Computed values

Task: estimate the r²SCAN result for a (1 0 1) slab of D022-TiGa₃ (top layer Ga, then Ti).
Answer: E_vac − EF 4.41 eV

Q: What does r2SCAN+U give for AgCoPdO₄ [No. 74] (temperature: 600 K)?
A: The κL ∥ a (within one 100 nm grain) is 4.0 W/(m K), the lattice thermal conductivity κL of an individual 100 nm crystallite along the b axis is 4.5 W/(m K) and the c-axis κph within one 100 nm crystallite is 3.2 W/(m K).

Q: What does MVS give for the (101) surface of Hf5TiRh4 [P4/mmm] (9.6 Å film)?
A: The mean density of states in a window of roughly ±0.2 eV centred on EF is 0.799 states/eV per atom.

Task: estimate the r2SCAN+rVV10 result for La₄P₃Se [No. 65].
Answer: real part of the dielectric function at 633 nm 8.9 and optical dielectric constant (imaginary part, 633 nm) 5.0

Q: What does r2SCAN+U shifted to the HSE06 gap give for Ni2PdF8 [C2/m]?
A: The static refractive index n(0) is 1.88, the optical dielectric constant is 3.52, the refractive index n (λ = 589 nm) is 1.98, the Δn(λ → ∞) is 0.187, the birefringence Δn at 589 nm is 0.249 and the Abbe number (νd) is 9.2.

Q: What does LDA give for a (0 1 1) slab of SrCa₂Cu₂ZnSi₃ [No. 63]?
A: The γ_surf is 1.05 J/m^2.

Q: What does r2SCAN+rVV10 with HSE06 band edges give for R3̄m RbTmO₂(0001) covered by R3m InSe(0001) (remark: 4f levels left out)?
A: The VBM of InSe relative to RbTmO₂ is -0.783 eV and the CBM of InSe relative to RbTmO₂ is -4.78 eV.

Q: What does LDA give for K₂YO₆I [No. 225] (+3% (001) biaxial strain)?
A: The volume is 14.6 Å³ per atom.

Task: estimate the r²SCAN result for Zr₄PN₂S [No. 187].
Answer: highest NQR transition frequency for S 2.69 MHz

Q: What does r²SCAN give for calciotantite (CaTa₄O₁₁) (remark: signs depend on the cell's orientation)?
A: The ionic Pockels coefficient r41 is -0.66 pm/V.

Q: What does r2SCAN with HSE06 band edges give for TiCo2 on 3C-SiC(001) (remark: this method failed its lab check)?
A: The φBn is 0.65 eV and the φBp is 1.57 eV.

Q: What does r2SCAN+rVV10 give for amorphous Ti81Ta19 oxide (remark: a learned potential made the glass)?
A: The mass density ρm is 4.907 g/cm³, the E-modulus is 119.669 GPa, the average cation coordination number is 5.729, the average bond length is 1.950 angstrom and the ΔE_form is -3.236 eV/atom.

Task: estimate the GGA-PBEsol result for Ca₂ScAgS₄ [No. 10].
Answer: directionally averaged hole effective mass (harmonic mean) 0.526 m_0

Q: What does r²SCAN give for La₃ThSi₈ [No. 191]?
A: The modulus of rigidity (G) is 30.4 GPa and the E-modulus is 82 GPa.

Q: What does r2SCAN+U give for Ni₂ScTaO₆ [No. 146]?
A: The net magnetization is 0.00 μB/atom.

Task: estimate the r2SCAN+rVV10 result for a P6₃/mmc InGaO₃(101̄2)/F4̄3m BP(110) junction.
Answer: work of separation 2.45 J/m^2, d_min (film–substrate) 1.45 angstrom and interface dipole Δ 0.19 eV

Q: What does r2SCAN+rVV10 give for Pb(111)/W₂C(101) (ζ-Fe2N type)?
A: The work of separation is 2.07 J/m^2, the min(W_sep, 2γ_metal) is 0.931 J/m^2, the contact angle is 0 ° and the vertical distance across the interface is 2.17 angstrom.

Q: What does r²SCAN give for ZrCu₄Zn₈ [No. 139]?
A: The L* is 79, the colour parameter a* is 7, the colour coordinate b* is 6 and the C* value in CIELAB color space is 9.

Task: estimate the GGA-PBEsol result for Na2LiZr3Rh3Sn3 [Imm2].
Answer: average electronic part of the relative permittivity 18.35 and polarization-averaged long-wavelength refractive index 4.284

Q: What does HSE06+SOC give for electron carriers in Ba₃AsN [No. 194]?
A: The Seebeck coefficient S at T = 900 K and doping concentration 1e+18 cm⁻³ is -624 μV K⁻¹, the Seebeck coefficient S at T = 900 K and doping concentration 1e+19 cm⁻³ is -427 μV K⁻¹, the Seebeck coefficient S at T = 900 K and doping concentration 1e+20 cm⁻³ is -241 μV K⁻¹ and the Seebeck coefficient S at T = 900 K and doping concentration 1e+21 cm⁻³ is -116 μV K⁻¹.

Task: estimate the r2SCAN+U result for BaMo3(BO3)4 [C2].
Answer: m* of holes at 4° from the a-axis 16 m_0, hole effective mass along b 34 m_0 and hole mass 4° off the ab-plane normal 47 m_0

Q: What does r2SCAN+rVV10 give for a-As₂₁Se₇₉ (at.%) (remark: a learned potential made the glass)?
A: The mass density ρm is 4.270 g/cm³, the E-modulus is 12.943 GPa, the mean coordination is 2.203, the average bond length is 2.396 angstrom and the ΔE_form is 0.030 eV/atom.

Task: estimate the HSE12s result for the (10-10) surface of NiPo [P63/mmc] (3.6 Å film) (remark: doubtful: it includes the strain energy of another functional's geometry).
Answer: γ_surf 0.28 J/m^2

Task: estimate the r2SCAN+rVV10 result for an I4̄2d AgAlSe₂(103)/R3m MoS₂(0001) junction.
Answer: work of separation 0.255 J/m^2, d_min (film–substrate) 2.65 angstrom and interface dipole Δ 0.331 eV

Q: What does HSE03+SOC give for a (101̄0) slab of LaScPd₂Ga₂ [No. 164] (thickness t = 3.8 Å)?
A: The theoretical energy band gap is 0.00 eV.

Q: What does r²SCAN give for V6MnCo [P4/mmm]?
A: The net magnetization is 0.17 μB/atom.

Task: estimate the r2SCAN with HSE06 band edges result for a Mg-for-Li substitution in Li₂PdO₂ [No. 71] (remark: further charges may be stable).
Answer: zero-phonon line (ZPL) for hole capture at q = 0 2.12 eV, Franck–Condon relaxation energy on hole trapping by the 0 charge state 0.81 eV, average vibrational quantum for hole capture by a center of charge 0 63 meV, lower bound on the Huang–Rhys factor S for hole capture in charge state 0 12.9, classical NMP hole-capture barrier (initial charge state 0) 0.53 eV and free-to-bound emission peak (radiative hole capture, initial q = 0) 1.31 eV

Q: What does vdW-DF2 give for neutral interstitial Li in Ca₃CuRhO₆ [No. 15] (44-site supercell) (remark: doubtful: the run may have ended in a false, metastable or unconverged electronic or spin state)?
A: The total magnetization of the cell is 0.169 μB and the highest spin magnetic moment among all atomic sites is 0.438 μB.

Task: estimate the GGA-PBEsol result for NbRhSi [No. 216].
Answer: theoretical lowest direct band-gap energy E_dir 0.764 eV

Task: estimate the r²SCAN result for YBi2O4At [P4/mmm].
Answer: mh* (ab plane) 0.34 m_0

Q: What does rigid-ion Morse (force field) give for ordered Mg₀.₅Zn₀.₅O [No. 160] (uniaxial [112̄0] strain of -4.5%, laterally clamped)?
A: The strain energy per atom is 16.11 meV atom⁻¹ and the uniaxial stress (tension positive) is -9.934 GPa.

Task: estimate the r²SCAN result for Sr3Ag2In4 [C2/m].
Answer: real part of the dielectric function at 633 nm -10 and optical dielectric constant (imaginary part, 633 nm) 20